Simulation summary

compound & symmetry & theory & remark & result \\
\hline
orthorhombic In$_{2}$Ga$_{2}$SeTe$_{3}$ & Fmm2 & MACE-MPA-0 (machine-learned potential) & without LO-TO splitting & maximum zone-center phonon frequency (no LO-TO splitting) 229 cm⁻¹ \\
orthorhombic GaTeBr & Pnnm & hybrid DFT (HSE06) & - & theoretical E$_{g}$^dir 2.92 eV \\
cubic Li (lithium) & Fm$\bar{3}$m & LDA (VWN) & - & DOS within ~0.2 eV of E$_{F}$ 0.505 states/eV per atom; average Fermi velocity 7.819 10⁵ m/s \\
tetragonal AcRu$_{2}$Si$_{2}$ & I4/mmm & DFT (r2SCAN) & - & net spin moment 0.00 μ_B/atom \\
orthorhombic LiMnF$_{4}$ & P2$_{1}$2$_{1}$2 & r2SCAN+U & - & D$_{calc}$ 3.57 g/cm³ \\
Gd3TlB4 & P-6m2 & DFT (r2SCAN) & - & site magnetic moment (max.) 7.14 μB; saturation magnetization 2.05 T; unsigned degree of spin polarisation at E$_{F}$ 2 %; energetic preference for ferromagnetism over the lowest-lying alternative ordering 8 meV per magnetic atom \\
tetragonal RaO$_{2}$ & I4/mmm & DFT (r2SCAN) & - & atomic volume 18.1 Å³/atom \\
Na7Fe3O10 & C2 & r2SCAN+U & the magnetic order is undecided & net spin moment 0.00 μ_B/atom \\